Simulation summary

monoclinic Ag4 B1 Pt5 (No. 8); r²SCAN; magnetic moment 0.00 μB/formula unit
orthorhombic Cl2 I1 V1 (No. 63); HSE (remark: another spin order may be lower); magnetic moment 2.0 μB/formula unit
orthorhombic In1 Nb3 O6 (No. 62); r²SCAN; total magnetic moment per formula unit 0.00 μB
cubic H3 La1 Li1 (No. 221); GGA-PBE; total spin moment 0.00 μB per formula unit
cubic CsGeCl3 (Pm-3m); r2SCAN+rVV10; total magnetic moment per formula unit 0.00 Bohr magnetons
LuHfPt2Sn2 (I-42d); r²SCAN; net magnetic moment 0.00 μB per formula unit
trigonal Ca2 I6 Mn1 (No. 162); r2SCAN+rVV10 (remark: another spin order may be lower); total spin moment 5.00 μB/formula unit
tetragonal Ag2 Cd1 Si1 Te4 (No. 121); r²SCAN; magnetic moment per formula unit 0.00 μB
hexagonal Ag1 As1 Ca1 (No. 189); r²SCAN; total magnetization 0.00 μB per formula unit
GdAu (Pm-3m); GGA-PBE; total spin moment per formula unit 0.00 μB
tetragonal Fe2 Ta1 Zr1 (No. 123); LDA (VWN) (remark: other calculations of this phase find no net moment); total spin moment 0.98 μB per formula unit
cubic H1 Zr1 (No. 200); r²SCAN; total magnetic moment 0.00 μB per formula unit